Computed values

Crystal & Space group & Theory & Result \\
\hline
Mg3Pt4Zn & I4/mmm & r²SCAN & unit cell volume 241.1 Å³; number of formula units Z 2 \\
K2Ba4Si2O9 & I4/m & r²SCAN & cell volume (Z = 2) 597.0 Å³ \\
cubic BaTiO3 & Pm-3m & r²SCAN & unit cell volume 63.72 Å³; number of atoms in the cell 5; volume per atom 12.74 Å³ \\
Zr2Ni2Al & P4/mbm & r²SCAN & unit cell volume 162.2 Å³; number of atoms in the cell 10; volume per atom 16.22 Å³ \\
ZnTe & F-43m & PET-OMat-S (machine-learned potential) & unit-cell volume 236.3 Å³; number of atoms in the cell 8 \\
Rb3ThU2O9 & P3m1 & r2SCAN+U & cell volume (15 atoms) 253.9 Å³; volume per atom 16.93 Å³ \\
Sc2HfN2 & Immm & r²SCAN & unit cell volume 139.4 Å³; number of formula units Z 2 \\
Ag2TeSe3 & Cc & r2SCAN+rVV10 & unit cell volume (24 atoms) 546.2 Å³; volume per atom 22.76 Å³ \\
CuFe2Au2F14 & P-1 & r2SCAN+rVV10 & volume of the conventional unit cell (Z = 1) 288.8 Å³ \\
PdPtBi2 & P-3m1 & r²SCAN & volume of the unit cell (4 atoms) 91.32 Å³; volume per atom 22.83 Å³ \\
Al4PAs2Sb & Cm & PBE & conventional cell volume (16 atoms) 389.2 Å³; volume per atom 24.32 Å³ \\
La2YRu & Pnma & r²SCAN & unit cell volume (Z = 4) 472.0 Å³ \\